Computed values

Q: What does r2SCAN+rVV10 give for Ba2SbSe3 (Immm)?
A: The bandgap calculated with spin–orbit coupling (SOC) is 0.00 eV.

Task: estimate the hybrid DFT (HSE06) result for Ge8Se7S (P-1).
Answer: bandgap calculated with spin–orbit coupling (SOC) 1.40 eV

Task: estimate the DFT (r2SCAN) result for AgCuSn2S4 (Fmm2, No. 42).
Answer: bandgap calculated with spin–orbit coupling (SOC) 0.00 eV

Task: estimate the dielectric-dependent hybrid r2SCAN result for SnTe (Fm-3m, No. 225).
Answer: calculated band gap E_g with spin–orbit coupling (SOC) 0.23 eV
As measured, it has a band gap of 0.18 eV.

Q: What does DFT (r2SCAN) give for W2Co3Pt4 (C2/m, No. 12)?
A: The bandgap calculated with spin–orbit coupling (SOC) is 0.00 eV.

Task: estimate the hybrid DFT (HSE06) result for CaY2Te3 (P-3m1, No. 164).
Answer: bandgap calculated with spin–orbit coupling (SOC) 0.00 eV

Q: What does hybrid DFT (HSE06) give for Na2AgAuTe2 (P-6m2, No. 187)?
A: The bandgap calculated with spin–orbit coupling (SOC) is 0.00 eV.

Task: estimate the DFT (r2SCAN) result for Sr2PtSn6 (Amm2, No. 38).
Answer: bandgap calculated with spin–orbit coupling (SOC) 0.00 eV

Q: What does hybrid DFT (HSE06) give for a disordered solid solution of Mo(Se1−xSx)2 (x = 0.111) (P63/mmc, No. 194)?
A: The bandgap calculated with spin–orbit coupling (SOC) is 1.39 eV, the calculated min. direct gap is 1.84 eV and the calculated band gap bowing parameter is 0.00 eV.

Task: estimate the DFT (r2SCAN) result for K3Na2TeO6 (C2/m, No. 12).
Answer: bandgap calculated with spin–orbit coupling (SOC) 0.00 eV

Task: estimate the hybrid DFT (HSE06) result for Ca3Cu2Zn2Bi4 (P-3m1, No. 164).
Answer: bandgap calculated with spin–orbit coupling (SOC) 0.00 eV

Q: What does hybrid DFT (HSE06) give for a random alloy of Be0.5Zn0.5SiN2 (Pna21)?
A: The bandgap calculated with spin–orbit coupling (SOC) is 6.02 eV, the calculated min. direct gap is 6.14 eV and the calculated band gap bowing parameter is 1.84 eV.

Q: What does r2SCAN+rVV10 give for Bi4As3Te (Pm, No. 6)?
A: The bandgap calculated with spin–orbit coupling (SOC) is 0.00 eV.

Q: What does r2SCAN+rVV10 give for K3Tl4InBr8 (R-3m, No. 166)?
A: The bandgap calculated with spin–orbit coupling (SOC) is 1.93 eV.

Task: estimate the DFT (r2SCAN) result for Fe2Ta11Se8 (Pnnm).
Answer: bandgap calculated with spin–orbit coupling (SOC) 0.00 eV

Task: estimate the hybrid DFT (HSE06) result for a random alloy of Hf0.633Ti0.367S3 (P21/m).
Answer: bandgap calculated with spin–orbit coupling (SOC) 1.59 eV, calculated min. direct gap 1.62 eV and calculated band gap bowing parameter 0.29 eV